First-principles data

As1 Hg2 P1 Sr2 (space group P-6m2)
functional: vdW-DF-C09
lowest optical-branch frequency at the BZ center (negative for an imaginary mode): 38.27 cm^-1

B4 Mo1 Ru2 (space group Immm)
functional: r2SCAN
stiffness matrix element C11: 501 GPa
stiffness matrix element C12: 222 GPa
stiffness matrix element C13: 216 GPa
stiffness matrix element C22: 548 GPa
stiffness matrix element C23: 243 GPa
stiffness matrix element C33: 544 GPa